Calculated properties

## MgHgCdS3 [P3m1]
DFT (PBEsol) results
remark: doubtful
mean electronic relative permittivity: 7.038
long-wavelength refractive index (mean over directions): 2.653

## ZnIr$_{2}$Ti$_{3}$ [P4/mmm, #123]
DFT (r2SCAN) results
interband ε2 (0.5 eV): 57
interband ε2 (0.75 eV): 41
interband ε2 (1 eV): 37
interband ε2 (1.25 eV): 29
interband ε2 (1.5 eV): 23
interband ε2 (2 eV): 19